DFT results

Calculations on La2PdCu3 (space group Pmm2) with DFT-r2SCAN yield a theoretical band gap of 0.0 eV.

With DFT-HSE06, we obtain for monoclinic K₅Pb₂F₁₃ (space group C2/m, monoclinic) a theoretical band gap of 5.0 eV.